Computed values

r2SCAN predicts that Mn3P (space group Cmcm) has an elastic constant (C44) of 83.7 GPa, an elastic constant (C55) of 113 GPa and an elastic constant (C66) of 84.9 GPa.
r2SCAN gives thallium(I) orthovanadate (space group Imm2) an elastic constant (C11) of 66.7 GPa, an elastic constant (C12) of 22.5 GPa, an elastic constant (C13) of 17.4 GPa, an elastic constant (C22) of 46.9 GPa, an elastic constant (C23) of 18.1 GPa and an elastic constant (C33) of 30.8 GPa.
r2SCAN+rVV10 gives RhGeS3 (space group P21/m) an elastic constant (C44) of 9.6 GPa, an elastic constant (C55) of 11.1 GPa, an elastic constant (C66) of 58.4 GPa, an elastic constant (C15) of -1.8 GPa, an elastic constant (C25) of 4.6 GPa and an elastic constant (C35) of 0.1 GPa.
r2SCAN+rVV10 gives Ho2Te3 (space group Fddd) an elastic constant (C11) of 60.5 GPa, an elastic constant (C12) of 16.5 GPa, an elastic constant (C13) of 26.4 GPa, an elastic constant (C22) of 88.7 GPa, an elastic constant (C23) of 13.4 GPa and an elastic constant (C33) of 75.3 GPa.
r2SCAN+U+rVV10 gives CdMnBr4 (space group R-3m) an elastic constant (C11) of 56.2 GPa, an elastic constant (C12) of 19.4 GPa, an elastic constant (C13) of 9.8 GPa, an elastic constant (C33) of 24.7 GPa, an elastic constant (C44) of 6.0 GPa and an elastic constant (C14) of -1.8 GPa.
r2SCAN predicts that Sr3GeO5 (space group I4/mcm) has an elastic constant (C11) of 142 GPa, an elastic constant (C12) of 42.1 GPa, an elastic constant (C13) of 68.1 GPa, an elastic constant (C33) of 161 GPa, an elastic constant (C44) of 67.1 GPa and an elastic constant (C66) of 48.9 GPa.
r2SCAN predicts that VFe2Ni (space group P4/mmm) has an elastic constant (C11) of 218 GPa, an elastic constant (C12) of 161 GPa, an elastic constant (C13) of 143 GPa, an elastic constant (C33) of 227 GPa, an elastic constant (C44) of 138 GPa and an elastic constant (C66) of 147 GPa.
r2SCAN predicts that Er3CuSnS7 (space group P63) has an elastic constant (C11) of 118 GPa, an elastic constant (C12) of 44.7 GPa, an elastic constant (C13) of 48.8 GPa, an elastic constant (C33) of 89.0 GPa and an elastic constant (C44) of 31.2 GPa.
r2SCAN gives Ti4RhN2 (space group Cmcm) an elastic constant (C44) of 100 GPa, an elastic constant (C55) of 133 GPa and an elastic constant (C66) of 147 GPa.
r2SCAN+U gives MnPtO4 (space group P21/c) an elastic constant (C46) of -43.6 GPa.
r2SCAN gives V3Se4 (space group C2/m) an elastic constant (C44) of 59.0 GPa, an elastic constant (C55) of 56.3 GPa, an elastic constant (C66) of 51.2 GPa, an elastic constant (C15) of -7.3 GPa, an elastic constant (C25) of 10.7 GPa and an elastic constant (C35) of 16.7 GPa.
r2SCAN+rVV10 gives RhPBr2 (space group P3m1) an elastic constant (C11) of 117 GPa, an elastic constant (C12) of 38.2 GPa, an elastic constant (C13) of 14.0 GPa, an elastic constant (C33) of 52.1 GPa, an elastic constant (C44) of 7.1 GPa and an elastic constant (C14) of -3.1 GPa.
r2SCAN+U predicts that RbCr(SO4)2 (space group P-3) has an elastic constant (C11) of 91.1 GPa, an elastic constant (C12) of 8.7 GPa, an elastic constant (C13) of 17.7 GPa, an elastic constant (C33) of 34.6 GPa, an elastic constant (C44) of 25.6 GPa and an elastic constant (C14) of 0.2 GPa.
r2SCAN predicts that AuRu(PO4)2 (space group P-1) has an elastic constant (C45) of 7.5 GPa, an elastic constant (C46) of -14.7 GPa and an elastic constant (C56) of -4.6 GPa.
r2SCAN predicts that CaCuScSe3 (space group P21/m) has an elastic constant (C46) of 1.3 GPa.
r2SCAN+rVV10 gives C12H2AgCl2N4 (space group P2/c) an elastic constant (C46) of -0.3 GPa.
r2SCAN predicts that TiMn4Ga (space group C2/m) has an elastic constant (C46) of 1.3 GPa.
r2SCAN predicts that Mg2Pd8Pt3 (space group P-1) has an elastic constant (C11) of 286 GPa, an elastic constant (C12) of 134 GPa, an elastic constant (C13) of 116 GPa, an elastic constant (C22) of 250 GPa, an elastic constant (C23) of 138 GPa and an elastic constant (C33) of 269 GPa.
r2SCAN+U predicts that KTi2F7 (space group P2/m) has an elastic constant (C46) of -0.3 GPa.
r2SCAN+rVV10 predicts that Y4MnSe7 (space group Cm) has an elastic constant (C46) of 0.1 GPa.
r2SCAN+rVV10 gives SnIr2S5 (space group P2/m) an elastic constant (C11) of 213 GPa, an elastic constant (C12) of 59.2 GPa, an elastic constant (C13) of 14.6 GPa, an elastic constant (C22) of 230 GPa, an elastic constant (C23) of 21.3 GPa and an elastic constant (C33) of 43.9 GPa.
r2SCAN gives TaW (space group P21/m) an elastic constant (C46) of 2.9 GPa.
r2SCAN predicts that SrLa11 (space group P6/mmm) has an elastic constant (C11) of 43.5 GPa, an elastic constant (C12) of 16.0 GPa, an elastic constant (C13) of 9.0 GPa, an elastic constant (C33) of 47.5 GPa and an elastic constant (C44) of 12.0 GPa.
r2SCAN predicts that ScMn6Si6 (space group P6/mmm) has an elastic constant (C11) of 327 GPa, an elastic constant (C12) of 77.6 GPa, an elastic constant (C13) of 65.7 GPa, an elastic constant (C33) of 405 GPa and an elastic constant (C44) of 117 GPa.